Simulation summary

compound, space group, method, isochoric specific heat at 298 K [J/(g K)]
La3BeCrS7, P63, r2SCAN meta-GGA, 0.382
tetragonal Cs2MgH4, I4/mmm, r2SCAN meta-GGA, 0.371
monoclinic La3SbO3, C2/m, r2SCAN meta-GGA, 0.269
Gd2W3O12, C2/c, r2SCAN meta-GGA, 0.298
SrYCuSe2S, Cmcm, r2SCAN meta-GGA, 0.332
orthorhombic Ba3NbP3O, Pnma, r2SCAN+rVV10, 0.295
monoclinic MgPSe2S, C2/m, r2SCAN+rVV10, 0.448
trigonal ordered Mg0.5Zn0.5O, P3m1, r2SCAN meta-GGA, 0.624
triclinic Sn2MoF8, P-1, r2SCAN+U+rVV10, 0.491
trigonal SrCrTeO6, P-31c, r2SCAN meta-GGA, 0.454
triclinic Rb2AgPS4, P-1, r2SCAN+rVV10, 0.410
rhombohedral YBO3, R-3c, r2SCAN meta-GGA, 0.550
Li2NiW2O8, P-1, r2SCAN+U, 0.416
hexagonal Cs3In2Br9, P63/mmc, r2SCAN+rVV10, 0.254
monoclinic BeAs2, P21/c, r2SCAN meta-GGA, 0.389
zero-dimensional perovskite Cs4SnBr6, -, r2SCAN+rVV10, 0.240